DFT results

When CaLaTaO4F2 in C2/c is calculated with r²SCAN, the conventional cell volume (Z = 4) is 520.9 Å³.

We ran r²SCAN on KLiGa2H8 in R-3 and found that its conventional cell volume (hexagonal axes) is 463.7 Å³ and its number of formula units Z is 3.

We ran MACE-MPA-0 (machine-learned potential) on Sr2BiNbO6 in R-3 and found that its conventional cell volume (hexagonal axes, 30 atoms) is 462.1 Å³.

When Ag2ScAlO4 in P2/m is calculated with r²SCAN, the conventional cell volume (Z = 1) is 98.84 Å³.

When HfZrS3O in Amm2 is calculated with MACE-MPA-0 (machine-learned potential), the conventional cell volume is 237.0 Å³, the number of formula units Z is 2 and the volume per atom is 19.75 Å³.

We ran r²SCAN on Ta3B2S in P63/mmc and found that its conventional cell volume is 160.2 Å³ and its number of atoms in the cell is 12.

When CoZn in P4/mmm is calculated with r²SCAN, the conventional cell volume is 24.16 Å³ and the number of atoms in the cell is 2.

We ran r2SCAN+rVV10 on TmAgTe2 in P2/m and found that its conventional cell volume (8 atoms) is 243.0 Å³.

When SrI2 in Fm-3m is calculated with PW91, the conventional cell volume is 523.9 Å³, the number of formula units Z is 4 and the volume per atom is 43.65 Å³.

When Hf3TiRh4Bi4 in P-43m is calculated with r²SCAN, the conventional cell volume (12 atoms) is 255.4 Å³.

When Bi2SnTe4 in R-3m is calculated with r2SCAN+rVV10, the conventional cell volume (hexagonal axes, Z = 3) is 714.6 Å³.

When LaY2Ir9 in R-3m is calculated with r²SCAN, the conventional cell volume (hexagonal axes, 36 atoms) is 641.9 Å³.